GdPdSb₂ (space group P4/nmm) | r2SCAN | ΔHf: -0.87 eV atom⁻¹
Ca₅Au₆Si₄ (space group Cm) | r2SCAN | ΔHf: -0.75 eV atom⁻¹
CaAuSi (space group Pnma) | r2SCAN | ΔHf: -0.70 eV atom⁻¹
Gd₂GeO₄(CO₃) (space group P-1) | r2SCAN | ΔHf: -2.72 eV atom⁻¹
Pd₂CuSn (space group P4/mmm) | PBEsol | ΔHf: -0.40 eV atom⁻¹
LaZn3In (space group Cmme) | r2SCAN | ΔHf: -0.45 eV atom⁻¹
MoAl₃ (space group Immm) | r2SCAN | ΔHf: -0.31 eV atom⁻¹
MgV₄O₈ (space group Cm) | r2SCAN+U | ΔHf: -2.51 eV atom⁻¹
ZrTeClI (space group R3m) | HSE06+D3(BJ) | ΔHf: -1.06 eV atom⁻¹
MoTa2W3 (space group Amm2) | PBEsol | ΔHf: -0.12 eV atom⁻¹
DyZn3P3 (space group P63/mmc) | r2SCAN | ΔHf: -0.75 eV atom⁻¹
GaAl₄N₂P₃ (space group I-4m2) | r2SCAN | ΔHf: -0.77 eV atom⁻¹